With r2SCAN+rVV10 and r2SCAN, we obtain for SnSb2Te4 (R-3m) a Fröhlich coupling constant α for holes of 0.189, a polaron binding energy for holes of 2.8 meV, a m* (hole polaron) of 0.092 m_e and an averaged LO-phonon energy ELO of 15 meV.
With r2SCAN+D3(BJ), we obtain for BiAsSe3 (R3m) (under 2 GPa) a minimum optical phonon frequency ω_min at the Γ point (imaginary modes negative) of 44.28 1/cm.
With DFT-HSE06, we obtain for Li2HgMnCl6 (R3) a theoretical Eg^dir of 3.24 eV and a theoretical E_gap with SO coupling of 3.23 eV.
Calculations on C3H9AlO9 (R-3) with r2SCAN+rVV10 yield a specific heat cv at 298 K of 1.15 J g⁻¹ K⁻¹.
With DFT-r2SCAN, we obtain for CaMn2C2 (Fddd) (without spin polarization) a N(E) within ~0.2 eV of EF of 1.009 states/eV per atom.
Calculations on La2Co3Ge (R-3m) with PET-OMat-S (machine-learned potential) yield a G_Hill of 26.01 GPa, a polycrystalline Young's modulus (Hill) of 71.63 GPa, an elastic tensor component C11 of 154.7 GPa, an elastic tensor component C12 of 56.96 GPa, an elastic tensor component C13 of 71.90 GPa and an elastic tensor component C33 of 167.4 GPa.
Calculations on InGa4AlP6 (P3m1) with HISS yield an elastic tensor component C13 of 44.66 GPa, an elastic tensor component C33 of 192.1 GPa, an elastic tensor component C44 of 49.56 GPa, a ν_VRH of 0.246, a Vickers hardness HV from an empirical formula of 8.495 GPa and a longitudinal wave speed cL in a polycrystal of 6.444 km/s.
Calculations on Ga substituting for Hg in Ag3Hg (Pm-3m) (1 in 8) with WC yield a N(E) within ~0.4 eV of EF of 0.272 states/eV per atom.
With DFT-r2SCAN, we obtain for Ti2MnIr (Fm-3m) a small-sphere absorption in water over the 400–700 nm range of 6.4 μm²/μm³ and a small-sphere absorption in water over the 700–1350 nm range of 1.7 μm²/μm³.
With DFT-r2SCAN, we obtain for a random alloy of In1.5Al0.5O3 (R-3c) a ΔE_mix of 69.8 meV atom⁻¹, a solid-solution interaction parameter W of 0.930 eV per shared site, a density of 6.64 g cm⁻³ and a volume expansion relative to Vegard's rule of 0.9 %.
With DFT-r2SCAN, we obtain for Ba3Ga2Al2 (Immm) an orbital-resolved DOS at EF for Ba 5d (eV⁻¹ per Ba atom) of 0.73, an orbital-resolved DOS at EF for Ga 4s (eV⁻¹ per Ga atom) of 0.018, an orbital-resolved DOS at EF for Ga 4p (eV⁻¹ per Ga atom) of 0.90 and an orbital-resolved DOS at EF for Al 3p (eV⁻¹ per Al atom) of 0.65.
Calculations on TiCuAg (P63/mmc) with PET-OMAD-S (machine-learned potential) yield a ΔEf of -0.02 eV per atom.